Calculated properties

Q: What does r²SCAN+rVV10 give for MnGe2I6 (C2/m)?
A: The mean bond length between the Mn site and its 6 nearest neighbours is 2.912 Å.